DFT results

formula  symmetry  system  theory  result
Cl2 F4 Hf1 Tl2  C2/m, no. 12  -  r²SCAN+rVV10  mean Bader basin volume (Tl) 28.4 Å³; mean Bader basin volume (Hf) 10.3 Å³; mean Bader basin volume (Cl) 28.4 Å³; mean Bader basin volume (F) 15.8 Å³
V3CoNi2  P4/mmm  -  r2SCAN meta-GGA  states at the Fermi level per eV per atom of its element (V 3d) 1.19; states at the Fermi level per eV per atom of its element (Co 3d) 0.63; states at the Fermi level per eV per atom of its element (Ni 3d) 0.51
Rh1 W4  I4/m, no. 87  -  r2SCAN meta-GGA  volume 15.6 Å³ per atom
B1 O1 S1  P1, no. 1  (01-1) surface plane, O termination above O and 2 B, from the bulk band edges  r²SCAN+rVV10  surface electron affinity 4.53 eV